DFT results

r²SCAN run on ErCd2 in P6/mmm finished: formation energy = -0.36 eV/atom
r²SCAN run on Ti3SnO8 in Immm, Ti 2p core level, reference: titanium, in space group 194 finished: binding energy from the valence band top = 455.92 eV, binding energy shift = 2.12 eV, initial state part of the shift = 0.43 eV, screening part of the shift = 1.69 eV
GGA-PBEsol run on Ga3AlSbN3 in Pm finished: volume = 15.6 Å³/atom
r²SCAN+rVV10 run on BaSrAgBi in F-43m finished: electron density of states mass = 0.93 m_e, effective density of conduction states at 300 K = 2.3e+19 per cm³, distance to the next conduction band = 0.79 eV, hole mass = 0.20 m_e, hole density of states mass = 1.1 m_e, effective density of valence states at 300 K = 2.9e+19 per cm³
PET-OMat-S (machine-learned potential) run on Ga5AlP4As2 in P3m1 finished: lowest optical phonon at the zone centre (negative if imaginary) = 39.76 cm⁻¹
r²SCAN + SOC run on HgCd4Cl8 in C2/m finished: valence spin splitting = 0.00 meV, valence spin splitting coefficient α = 0.00 eV Å, conduction spin splitting = 0.00 meV, conduction spin splitting coefficient α = 0.00 eV Å
r²SCAN run on WMn3Pt12 in P4/mmm finished: mean Bader basin volume (W) = 12.3 Å³, mean Bader basin volume (Mn) = 9.7 Å³, mean Bader basin volume (Pt) = 16.6 Å³
HSE run on Zn2GaO2N in Cmc21, point defect V(Zn) (remark: further charges may be stable) finished: transition level above valence band (-1/-2) = 2.37 eV, transition level below conduction band (-1/-2) = 0.27 eV